DFT-PBEsol predicts that La$_2$O$_9$Sn$_3$Sr (No. 164) has a volume of the conventional unit cell of 215.9 Å³ and a number of formula units Z of 1. PET-MAD (a learned potential that was trained on r2SCAN), at its own relaxed structure and not DFT's gives luberoite (Pt$_5$Se$_4$) a volume of the conventional unit cell of 339.3 Å³ and a number of atoms in the cell of 18. DFT-PBEsol gives O$_4$SiTi (No. 47) a conventional cell volume of 110.1 Å³ and a number of formula units Z of 2. DFT-r2SCAN gives Ir8Te5S7 (P1) a conventional cell volume of 376.9 Å³, a number of formula units Z of 1 and a volume per atom of 18.84 Å³. r2SCAN+rVV10 predicts that O$_3$SiZn (No. 127) has a cell volume V of 275.2 Å³, a number of formula units Z of 4 and a volume per atom of 13.76 Å³. DFT-HSE06 gives BIn$_3$N$_4$ (No. 215) a volume of the unit cell (8 atoms) of 98.94 Å³ and a volume per atom of 12.37 Å³. DFT-r2SCAN gives Al$_2$Be$_3$O$_{18}$Si$_6$ beryl a volume of the conventional unit cell of 677.4 Å³, a number of atoms in the cell of 58 and a volume per atom of 11.68 Å³. r2SCAN+U gives CoCrMoO4 (Imma) a volume of the unit cell of 314.2 Å³ and a number of formula units Z of 4. DFT-r2SCAN gives B$_2$MgTe$_4$ (No. 87) a unit cell volume (14 atoms) of 373.7 Å³. DFT-r2SCAN gives Cu$_3$GeMg$_2$ (No. 213) a conventional cell volume of 349.2 Å³ and a number of formula units Z of 4. DFT-r2SCAN gives BMgPt$_3$ (No. 99) a volume of the conventional unit cell of 73.75 Å³, a number of formula units Z of 1 and a volume per atom of 14.75 Å³. HSE06+D3 predicts that BiGeSe3 (P-31m) has a unit cell volume (Z = 2) of 263.3 Å³ and a volume per atom of 26.33 Å³. DFT-r2SCAN gives Pt7AuSn (Imm2) a unit cell volume (Z = 2) of 287.9 Å³. MACE-MPA-0 (machine-learned potential) predicts that LaLuMgO$_4$ (No. 107) has a conventional cell volume (14 atoms) of 178.2 Å³. r2SCAN+rVV10 gives NiTh6Cl15 (Im-3m) a volume of the conventional unit cell (Z = 2) of 1375 Å³ and a volume per atom of 31.26 Å³. HSEsol predicts that Mg$_2$Pb (No. 225) has a volume of the unit cell of 312.0 Å³, a number of atoms in the cell of 12 and a volume per atom of 26.00 Å³. PET-OMAD-S (machine-learned potential) predicts that La$_2$Pd$_6$Sn (No. 164) has a conventional cell volume of 175.6 Å³ and a number of formula units Z of 1. MS0 predicts that GaHf$_4$S$_8$ (No. 216) has a cell volume of 1126 Å³ and a number of formula units Z of 4. r2SCAN+rVV10 gives Ag$_2$SiTe$_3$ (No. 9) a unit cell volume (24 atoms) of 675.8 Å³. DFT-PBEsol gives CHf$_3$Zr (No. 221) a cell volume of 92.59 Å³, a number of formula units Z of 1 and a volume per atom of 18.52 Å³. DFT-PBEsol gives Ag$_2$MgS$_4$Ti (No. 82) a unit cell volume of 351.2 Å³, a number of atoms in the cell of 16 and a volume per atom of 21.95 Å³. DFT (LDA) gives AlBP$_2$ (No. 115) a volume of the conventional unit cell (Z = 1) of 61.44 Å³ and a volume per atom of 15.36 Å³. DFT (LDA) predicts that Heusler ScPd2Al (Fm-3m) has a unit-cell volume (16 atoms) of 243.8 Å³ and a volume per atom of 15.24 Å³. MACE-MPA-0 (machine-learned potential) predicts that Co$_4$HfRh (No. 216) has a volume of the unit cell (Z = 4) of 309.7 Å³.